At the r2SCAN level, monoclinic ordered In0.4Ga0.2Al0.4As [C2] shows a separation of the closest pair of atoms of 2.455 Å.